Compound  Space group  Case  Functional  Remark  Result
GaVO₄  I4̄, tetragonal  p-type carriers  HSE06 with spin–orbit coupling  The holes are so heavy that they may hop rather than move in bands, which the calculation assumes  Seebeck coefficient at 300 K (doping 1e+18 per cm³) 847 μV/K; Seebeck coefficient at 300 K (doping 1e+19 per cm³) 649 μV/K; Seebeck coefficient at 300 K (doping 1e+20 per cm³) 451 μV/K; Seebeck coefficient at 300 K (doping 1e+21 per cm³) 254 μV/K
La3BiO7  Cmcm  electrons  HSE06 with spin–orbit coupling  -  Seebeck coefficient at 300 K (doping 1e+18 per cm³) -443 μV/K; Seebeck coefficient at 300 K (doping 1e+19 per cm³) -250 μV/K; Seebeck coefficient at 300 K (doping 1e+20 per cm³) -92 μV/K; Seebeck coefficient at 300 K (doping 1e+21 per cm³) -24 μV/K
Cu2GeO3  Cc  electrons  r²SCAN with spin–orbit coupling  The undoped crystal's own electrons and holes change the coefficient by 10 μV/K or more up to 10¹⁸ per cm³ at 300 K, up to 10¹⁹ at 600 K and up to 10²⁰ at 900 K, and the second set's often at heavier doping and lower temperature too. Those values hang on the gap, and on giving electrons and holes the same relaxation time. r2SCAN usually makes a gap too narrow. HSE06 gives these bands a gap of 1.53 eV  Seebeck coefficient at 300 K (doping 1e+18 per cm³) -443 μV/K; Seebeck coefficient at 300 K (doping 1e+19 per cm³) -259 μV/K; Seebeck coefficient at 300 K (doping 1e+20 per cm³) -94 μV/K; Seebeck coefficient at 300 K (doping 1e+21 per cm³) -21 μV/K
CH₄LiO₃P  P2₁/c, monoclinic  n-type conduction  r²SCAN with spin–orbit coupling  -  Seebeck coefficient at 300 K (doping 1e+18 per cm³) -431 μV/K; Seebeck coefficient at 300 K (doping 1e+19 per cm³) -238 μV/K; Seebeck coefficient at 300 K (doping 1e+20 per cm³) -82 μV/K
CdSeO₄·H₂O  P2₁/c, monoclinic  n-type conduction  HSE06 with spin–orbit coupling  -  Seebeck coefficient at 300 K (doping 1e+18 per cm³) -386 μV/K; Seebeck coefficient at 300 K (doping 1e+19 per cm³) -197 μV/K; Seebeck coefficient at 300 K (doping 1e+20 per cm³) -60 μV/K
CaIn₂P₂  R3̄m, rhombohedral  n-type conduction  r²SCAN with spin–orbit coupling  The undoped crystal's own electrons and holes change the coefficient by 10 μV/K or more up to 10¹⁸ per cm³ at 900 K, and the second set's often at heavier doping and lower temperature too. Those values hang on the gap, and on giving electrons and holes the same relaxation time. r2SCAN usually makes a gap too narrow. HSE06 gives these bands a gap of 1.12 eV  Seebeck coefficient at 300 K (doping 1e+18 per cm³) -424 μV/K; Seebeck coefficient at 300 K (doping 1e+19 per cm³) -233 μV/K; Seebeck coefficient at 300 K (doping 1e+20 per cm³) -87 μV/K; Seebeck coefficient at 300 K (doping 1e+21 per cm³) -50 μV/K
Sr₄HfO₆  R3̄c, rhombohedral  n-type conduction  HSE06 with spin–orbit coupling  -  Seebeck coefficient at 300 K (doping 1e+18 per cm³) -692 μV/K; Seebeck coefficient at 300 K (doping 1e+19 per cm³) -494 μV/K; Seebeck coefficient at 300 K (doping 1e+20 per cm³) -300 μV/K; Seebeck coefficient at 300 K (doping 1e+21 per cm³) -118 μV/K
CsCl-type HfRu  -  n-type conduction  r²SCAN with spin–orbit coupling  The undoped crystal's own electrons and holes change the coefficient by 10 μV/K or more up to 10²¹ per cm³ at 300 K, up to 10²¹ at 600 K and up to 10²¹ at 900 K, and the second set's often at heavier doping and lower temperature too. Those values, of which some even have their sign reversed, hang on the overlap, and on giving electrons and holes the same relaxation time  Seebeck coefficient at 300 K (doping 1e+18 per cm³) 5 μV/K; Seebeck coefficient at 300 K (doping 1e+19 per cm³) 5 μV/K; Seebeck coefficient at 300 K (doping 1e+20 per cm³) 5 μV/K; Seebeck coefficient at 300 K (doping 1e+21 per cm³) 3 μV/K
MgTa2O6  P42/mnm  holes  r²SCAN with spin–orbit coupling  -  Seebeck coefficient at 300 K (doping 1e+18 per cm³) 579 μV/K; Seebeck coefficient at 300 K (doping 1e+19 per cm³) 382 μV/K; Seebeck coefficient at 300 K (doping 1e+20 per cm³) 193 μV/K; Seebeck coefficient at 300 K (doping 1e+21 per cm³) 54 μV/K
Ba3SrO4  Pm-3m  electrons  r²SCAN with spin–orbit coupling  -  Seebeck coefficient at 300 K (doping 1e+18 per cm³) -519 μV/K; Seebeck coefficient at 300 K (doping 1e+19 per cm³) -322 μV/K; Seebeck coefficient at 300 K (doping 1e+20 per cm³) -142 μV/K; Seebeck coefficient at 300 K (doping 1e+21 per cm³) -36 μV/K
Ba₃GeO  Pnma, orthorhombic  n-type conduction  HSE06 with spin–orbit coupling  -  Seebeck coefficient at 300 K (doping 1e+18 per cm³) -378 μV/K; Seebeck coefficient at 300 K (doping 1e+19 per cm³) -193 μV/K; Seebeck coefficient at 300 K (doping 1e+20 per cm³) -75 μV/K; Seebeck coefficient at 300 K (doping 1e+21 per cm³) -33 μV/K
Ba₂V₂O₇  C2/m, monoclinic  n-type conduction  HSE06 with spin–orbit coupling  -  Seebeck coefficient at 300 K (doping 1e+18 per cm³) -700 μV/K; Seebeck coefficient at 300 K (doping 1e+19 per cm³) -502 μV/K; Seebeck coefficient at 300 K (doping 1e+20 per cm³) -305 μV/K; Seebeck coefficient at 300 K (doping 1e+21 per cm³) -127 μV/K